Simulation summary

Compound	Symmetry	Functional	Remark	K/G	P-wave velocity VP [km s⁻¹]	Shear-wave speed cs [km s⁻¹]	Mean acoustic wave velocity [km s⁻¹]	TD [K]	Lower limit of lattice thermal conductivity [W/m-K]
Ca6Mg5Al2Si11O36	P1	DFT (r2SCAN)	-	1.59	8.22	4.81	5.33	716	2.0
AgPtTe4	P2/m	r²SCAN+rVV10	metallic, and in good metals electrons carry most of the heat	1.82	3.17	1.79	1.99	200	0.43
YPd2Pt3	P6/mmm	DFT (r2SCAN)	metallic, and in good metals electrons carry most of the heat	2.58	4.53	2.29	2.57	292	0.74
Sc7Te	Cmcm	DFT (r2SCAN)	metallic, and in good metals electrons carry most of the heat	1.62	5.46	3.17	3.52	361	0.78